{"formula": "Fe₂CuNi", "sg": "P3m1", "xc": "GGA-PBE", "cell volume V [Å³]": 46.60, "number of formula units Z": 1}
{"formula": "silver tricyanomethanide", "sg": "Ima2", "xc": "PET-OMat-S+D3(BJ) (machine-learned potential)", "cell volume V [Å³]": 495.0, "number of formula units Z": 4}
{"formula": "ScPd₄As₂", "sg": "P4₂/mnm", "xc": "GGA-PBEsol", "cell volume V [Å³]": 227.6, "number of formula units Z": 2, "volume per atom [Å³]": 16.26}
{"formula": "cubic Laves phase YCo₂", "xc": "r²SCAN", "cell volume V [Å³]": 369.1, "number of atoms in the cell": 24}